Computed values

At the r2SCAN meta-GGA level, Ga substituting for Ge at the interface between GeO2 and the Ge(001) substrate (1.55×10¹⁴ atoms/cm²) (remark: an idealized interface; this method failed its lab check) shows a segregation energy relative to bulk germanium of -0.26 eV.
According to r2SCAN meta-GGA, thallium substituted for germanium or silicon at the interface of Si0.5Ge0.5 grown on Si(110) (0.6×10¹⁴ atoms/cm²) (remark: the alloy is an ordered stand-in) has a segregation energy relative to bulk silicon of -0.16 eV and a segregation energy from bulk Si0.5Ge0.5 of 0.02 eV.
At the r2SCAN meta-GGA level, germanium replacing silicon at the interface between PtSi(001) and Si(001) (0.84×10¹⁴ atoms/cm²) (remark: an idealized interface; this method failed its lab check) shows a segregation energy relative to bulk silicon of -0.12 eV, a segregation energy from bulk PtSi of -0.58 eV and a ΔE for impurity transfer (bulk Si → bulk PtSi) of 0.46 eV.
At the HSE06 hybrid DFT level, B in place of Si at the interface of TiC(111) on 4H-SiC(000-1) (3.05×10¹⁴ per cm²) (remark: the reference site may not be converged; a lone dopant may differ; an idealized interface; the same calculation in r2SCAN failed its lab check on Si and Ge) shows an E_interface − E_bulk(4H-SiC) of the dopant of -1.92 eV.
At the r2SCAN meta-GGA level, Bi in place of Ge or Si at the interface of Si0.75Ge0.25 on Si(110) (1.19×10¹⁴ per cm²) (remark: the alloy is an ordered stand-in) shows a segregation energy relative to bulk silicon of -0.02 eV, a segregation energy from bulk Si0.75Ge0.25 of -0.01 eV and a ΔE for impurity transfer (bulk Si → bulk Si0.75Ge0.25) of -0.01 eV.
At the HSE06 hybrid DFT level, TiGe2(010)/Ge(001) interface with Al substituted for Ge (1.24×10¹⁴ atoms/cm²) (remark: the contact is strongly strained; an idealized interface; the same calculation in r2SCAN failed its lab check) shows a segregation energy relative to bulk germanium of -0.68 eV, a segregation energy from bulk TiGe2 of -0.07 eV and a ΔE for impurity transfer (bulk Ge → bulk TiGe2) of -0.61 eV.
At the r2SCAN meta-GGA level, F as an interstitial at the interface of Mo(110) on 4H-SiC(0001) (1.22×10¹⁴ per cm²) (remark: another sort of site lies lower; the contact is strongly strained; the reference site may not be converged; a lone dopant may differ; an idealized interface; this method failed its lab check on Si and Ge) shows an E_interface − E_bulk(4H-SiC) of the dopant of -4.32 eV, a segregation energy relative to bulk molybdenum of -4.23 eV and an E_bulk(impurity in Mo) − E_bulk(impurity in 4H-SiC) of -0.09 eV.
According to HSE06 hybrid DFT, selenium replacing silicon at the interface between type-A NiSi2(111) and Si(111) (1.95×10¹⁴ atoms/cm²) (remark: a lone dopant may differ; an idealized interface; the same calculation in r2SCAN failed its lab check) has a segregation energy relative to bulk silicon of -1.18 eV, a segregation energy from bulk NiSi2 of -1.23 eV, a ΔE for impurity transfer (bulk Si → bulk NiSi2) of 0.04 eV and a ΔφBn, doped minus clean interface of -0.38 eV.